DFT results

Y3MgIr8 [R3m]
functional: r2SCAN
electric field gradient (EFG) V$_{zz}$ at magnesium nuclei: -0.14 ×10²¹ V/m²
EFG asymmetry parameter η at the Mg site: 0.00
absolute value of the nuclear quadrupole coupling constant of magnesium: 0.650 MHz
highest NQR transition frequency for Mg: 0.195 MHz